First-principles data

Calculations on Y6SnGe2S3 [C2/m] with r2SCAN meta-GGA yield an absorption cross section per unit volume of a small sphere in water from 400 to 700 nm of 17 μm²/μm³ and an absorption cross section per unit volume of a small sphere in water from 700 to 1350 nm of 8.1 μm²/μm³.

With r2SCAN meta-GGA, we obtain for orthorhombic ordered Cd0.5Zn0.5S [No. 33] a slope of E_g versus pressure of 46.8 meV/GPa, a calculated hydrostatic deformation potential of the gap (dE_g/dlnV) of -3.22 eV, a calculated volume deformation potential of the minimum direct band gap of -3.22 eV and a B of 68.8 GPa. As measured, Cd0.5Zn0.5S (alloy) has a pressure slope of the gap of 53 meV/GPa.

With r2SCAN+rVV10, we obtain for monoclinic C10H7Cu3I2N2S [No. 12] a formation enthalpy of -0.01 eV per atom.

Calculations on orthorhombic Ga9Rh3Zr2 [No. 63] with r2SCAN meta-GGA yield a ρ × λ (worst axis) of 92.0 ×10⁻¹⁶ Ω m².

With r2SCAN+rVV10, we obtain for C14H6CoKN2O8 [I41/a] an elastic constant C11 of 36.6 GPa, an elastic constant C12 of 15.5 GPa, an elastic constant C13 of 17.0 GPa, an elastic constant C33 of 36.0 GPa, an elastic constant C44 of 6.9 GPa and an elastic constant C66 of 10.3 GPa.

Calculations on tetragonal Ga3Pt12V [No. 123] with r2SCAN meta-GGA yield a bulk elastic modulus of 242 GPa.

Calculations on tetragonal MnKSb [No. 129] with r2SCAN+rVV10 yield a convex hull distance ΔE_hull of 0.0 meV per atom, an atomization energy per atom of 2.94 eV per atom, a ρ_calc of 4.13 g cm⁻³ and a SOC-corrected formation energy of -0.543 eV per atom.

Calculations on monoclinic WICl3 [No. 12] with r2SCAN+U+rVV10 yield a m*_DOS (electrons) of 7.2 m0, an effective density of states in the conduction band at 300 K of 4.8e+20 per cm³, an energy distance to the next-lowest conduction band with the same spin orientation of 0.06 eV, a valence-band hole effective mass of 4.9 m0, a m_dh* of 7.1 m0 and an effective valence band density of states (300 K) of 4.7e+20 per cm³.

With GGA-PBEsol, we obtain for orthorhombic RhRu5MoW [No. 38] a calculated band gap of 0.00 eV.

With GGA-PBEsol, we obtain for hexagonal Li3N [No. 191] (+2% (0001) biaxial strain, out-of-plane dimension fixed) (remark: doubtful: two programs disagree under PBEsol) a lowest zone-center optical phonon frequency (negative if imaginary) of -36.61 cm^-1.

With r2SCAN meta-GGA, we obtain for orthorhombic Mn2Sc5C7 [No. 65] a d ln μ/d ln V of the magnetic moment μ of 3.40 and a B of 128 GPa.

With TASK, we obtain for monoclinic ZrHfCa2SbP3 [No. 6] (ε_biax = +1% in the (001) plane) a DOS within ~0.2 eV of E_F of 0.085 states/eV per atom.

Calculations on triclinic C9H7Sb3 [No. 2] with rVV10 yield a V/N of 12.7 Å³/atom.

With r2SCAN+rVV10, we obtain for monoclinic TeO2 [No. 15] a maximum phonon wavenumber of 737 cm^-1, a maximum longitudinal phonon frequency at the Gamma point of 722 cm^-1, an average phonon frequency of 349 cm^-1, a Debye temp. (from avg. phonon frequency) of 670 K, a max. phononic bandgap width of 14 cm^-1 and an E_ZPE of 65.0 meV per atom. When TeO2 (tetragonal, P41212) is measured, the Debye temperature is 250.5 K (293 K, from elastic constants, Hill average of measured single-crystal constants).

With r2SCAN meta-GGA, we obtain for orthorhombic RhNi5Mg6 [No. 65] a shear modulus of elasticity of 52.3 GPa, a Young's modulus of elasticity of 134 GPa, a Poisson's ratio (μ) of 0.28, a ρ_calc of 5.42 g cm⁻³ and a B of 102 GPa.

With r2SCAN with HSE06 band edges, we obtain for Al on the Zn site in trigonal Zn2NaRbP2 [No. 164] (defect formation energy minimized over growth conditions) a formation energy (E_F = E_g/2) of 0.63 eV.